HSEsol gives GeSnTe2 (P4/mmm) a theoretical bandgap energy of 0.00 eV. rev-vdW-DF2 gives In3Se2S (#156) an E_f of -0.53 eV per atom.